Simulation summary

r²SCAN gives Ba₂YRhO₆ (Fm3̄m, No. 225) an intraband plasma frequency of 1.55 eV, a vF,rms of 1.94 ×10⁵ m/s, a λ × ρ0 of 44.0 ×10⁻¹⁶ Ω m² and a spin polarisation of the current of -100 %.